DFT results

At the r²SCAN+rVV10 level, Ag<sub>2</sub>HgSnSe<sub>2</sub>S<sub>2</sub> [C2, monoclinic] shows an electron effective mass along the b axis of 0.072 m_0, an electron effective mass along a direction 3° from the reciprocal axis c* of 0.073 m_0 and an effective mass of electrons at an angle of 3° to the crystallographic a axis of 0.11 m_0.